Calculated properties

| formula | symmetry | case | functional | remark | result |
|---|---|---|---|---|---|
| SrTlF3 | Pm-3m | - | HSE06 | - | calculated direct band gap 5.892 eV; median optical transition energy 9.698 eV |
| Ni2CeSrGe4 | Amm2 | - | r²SCAN | - | Sr 4d contribution to N(EF) in states per eV per Sr atom 0.24; Ce 5d contribution to N(EF) in states per eV per Ce atom 0.47; Ce 4f contribution to N(EF) in states per eV per Ce atom 0.81; Ni 3d contribution to N(EF) in states per eV per Ni atom 0.48; Ge 4s contribution to N(EF) in states per eV per Ge atom 0.038; Ge 4p contribution to N(EF) in states per eV per Ge atom 0.24 |
| MnMgGeTe3 | Pmn2_1 | - | r²SCAN+rVV10 | - | volume 27.6 Å^3/atom |
| C9H7As3 | P-1 | - | HSE06+D3(BJ) | - | calculated direct band gap 1.221 eV |
| zirconium(IV) sulfide (ZrS2) | - | N-on-S substitution in a sheet, 1 in 24 | LDA | doubtful | work function φ 6.96 eV |
| RuZnO4(001) | P2/c | O termination above O | r²SCAN | - | surface energy γ 0.96 J m-2 |
| ordered Rb0.5K0.5TlO | Cm | - | HSE06 | - | calculated band gap 1.92 eV |
| MoTl2Cl2F4 | C2/m | - | r²SCAN+U | - | energy above the convex hull 0.0 meV/atom; mass per unit volume 5.72 g/cm3; E_form (SOC) -2.012 eV atom⁻¹ |
| ordered In0.5Ga0.5Se | P-1 | - | r²SCAN | - | average high-frequency dielectric constant 9.265; mean long-wavelength refractive index 3.044 |
| KNiC2O6 | R-3 | - | HSE06 | - | calculated bandgap Eg for a single spin orientation 5.46 eV |
| (100)-oriented NiSi contact on (111)-oriented silicon, with bismuth substituted for silicon at the interface | - | 1.3×10¹⁴ per cm² | HSE06 | an idealized interface; the same calculation in r2SCAN failed its lab check | electron Schottky barrier height 0.44 eV; barrier height for hole injection from the contact 0.71 eV |
| Zn2SiO4 (21-31)/hexagonal CdSe (10-10) stack | - | - | r²SCAN+rVV10 | - | interface separation energy 0.821 J m-2; minimum interfacial distance 2.11 angstrom; potential step due to the interface dipole 0.343 eV |